Computed values

compound; space group; theory; result
SnSe₂ (stannic selenide); Ibam; r²SCAN+D3(BJ); "volume of the unit cell 394.2 Å³; number of formula units Z 4; volume per atom 32.85 Å³"
YPdRuO₅; P2₁/m; r2SCAN; "volume of the unit cell 205.0 Å³; number of formula units Z 2"
Au₃TaS₂Te₂; Cmm2; SCAN; "volume of the unit cell 432.9 Å³; number of formula units Z 2; volume per atom 27.06 Å³"
Ca4PtAu2Pb; I4/mmm; r2SCAN; "volume of the unit cell 386.1 Å³; number of formula units Z 2; volume per atom 24.13 Å³"
Ca₄BiSe₂I; I4/mmm; r2SCAN; "volume of the unit cell (Z = 2) 484.8 Å³; volume per atom 30.30 Å³"
ZrHf₂Se; Cmcm; MACE-MPA-0 (machine-learned potential); "volume of the unit cell 324.4 Å³; number of formula units Z 4"
Ba₂RhCu; P6₃/mmc; rev-vdW-DF2; "volume of the unit cell 272.9 Å³; number of formula units Z 2"
Ba₃GeO; Pnma; r2SCAN; volume of the unit cell (20 atoms) 620.8 Å³